Calculated properties

hexagonal Ta3VC2 in P63/mmc
functional: DFT-PBEsol
unit-cell volume: 155.5 Å³
number of formula units Z: 2

monoclinic Sc5GaN6 in C2/m
functional: PET-OMAD-S (machine-learned potential)
unit-cell volume (Z = 2): 260.9 Å³